Q: What does r2SCAN+rVV10 give for Tl8Al4Si2Te3S11 in P1?
A: The unit cell volume is 770.3 Å³ and the number of formula units Z is 1.